First-principles data

Calculations on CsSnF₃ (cesium tin fluoride) in Pnma with DFT-PBEsol (remark: doubtful: this method may have relaxed the cell to another structure than the given one) yield a hole effective mass m_h* harmonically averaged over directions of 1.670 mₑ, an isotropic shear modulus μ (Hill approximation) of 7.64 GPa and an E_Hill of 19.60 GPa.
Calculations on CuC2N3 in Pnma (at 4 GPa) with DFT-PBEsol (remark: doubtful) yield a hole effective mass m_h* harmonically averaged over directions of 5.221 mₑ.
With rVV10, we obtain for AlAsSiSe in P3m1 a hole effective mass m_h* harmonically averaged over directions of 0.276 mₑ, an isotropic shear modulus μ (Hill approximation) of 19.50 GPa, an E_Hill of 49.10 GPa, a stiffness matrix element C11 of 110.1 GPa and a stiffness matrix element C12 of 25.60 GPa.
Calculations on Ga₅InAsSb₅ in P3m1 with DFT-r2SCAN (remark: doubtful: the gap is so narrow that the bands may be inverted) yield a hole effective mass m_h* harmonically averaged over directions of 0.048 mₑ.
With DFT-r2SCAN, we obtain for MgBeCd2Te4 in P3m1 a hole effective mass m_h* harmonically averaged over directions of 0.365 mₑ, an isotropic shear modulus μ (Hill approximation) of 15.26 GPa, an E_Hill of 40.85 GPa, a stiffness matrix element C11 of 60.07 GPa and a stiffness matrix element C12 of 32.03 GPa.
With rVV10, we obtain for C16H4F6P2Se2 in P-1 a hole effective mass m_h* harmonically averaged over directions of 2.321 mₑ.
Calculations on InVO₄ (indium vanadate) in I4₁/a (at the lattice parameters of ScVO₄) with SCAN (remark: doubtful) yield a hole effective mass m_h* harmonically averaged over directions of 1.927 mₑ.
With WC, we obtain for Ba₂AsTaO₆ in Fm-3m a hole effective mass m_h* harmonically averaged over directions of 0.333 mₑ.
Calculations on BSiAsN₄ in R3 with WC yield a hole effective mass m_h* harmonically averaged over directions of 1.201 mₑ.
Calculations on CsRbH2I4 in I422 with DFT-r2SCAN yield a hole effective mass m_h* harmonically averaged over directions of 0.942 mₑ.
With SOGGA11, we obtain for InTlCl6 in R-3 (remark: doubtful) a hole effective mass m_h* harmonically averaged over directions of 3.909 mₑ.
With GLLB-SC, we obtain for ZnTiO₃ (zinc metatitanate) in I4/mcm (remark: doubtful) a hole effective mass m_h* harmonically averaged over directions of 1.431 mₑ.